Task: estimate the HSE06 + SOC result for InGaO$_{2}$ (No. 166).
Answer: undoped Seebeck coefficient with scattering by density of states (300 K) 186 μV/K, undoped Seebeck coefficient with scattering by density of states (600 K) 134 μV/K and undoped Seebeck coefficient with scattering by density of states (900 K) 112 μV/K